First-principles data

We ran HSE06 + SOC on electrons in NbVO5 (P4/nmm) and found that its thermopower at 300 K for a doping level of 1e+18 cm⁻³ is -581 μV K⁻¹, its thermopower at 300 K for a doping level of 1e+19 cm⁻³ is -384 μV K⁻¹, its thermopower at 300 K for a doping level of 1e+20 cm⁻³ is -196 μV K⁻¹ and its thermopower at 300 K for a doping level of 1e+21 cm⁻³ is -47 μV K⁻¹.
We ran DFT-r2SCAN on the 119Sn nuclear gamma resonance (NGR) spectrum of Ca5In2Sn (I4/mcm, tetragonal) and found that its tin isomer shift referenced to SnO2 or CaSnO3 is 1.92 mm/s, its quadrupolar splitting for Sn is 0.14 mm/s, its V_zz at the Sn nucleus is -1.66 ×10²¹ V/m² and its tin electric field gradient (EFG) asymmetry parameter is 0.00.
When GeTi2C2Sn (I-4m2, tetragonal) is calculated with PET-OMat-S (machine-learned potential), the heat of formation is 0.3 eV/atom.
When Na3Ba2CaP2As (Amm2, orthorhombic) is calculated with DFT-r2SCAN, the minimum optical phonon frequency ω_min at the Γ point (imaginary modes negative) is 68.69 cm⁻¹, the ε_∞ (isotropic average) is 7.457 and the polarization-averaged long-wavelength refractive index is 2.731.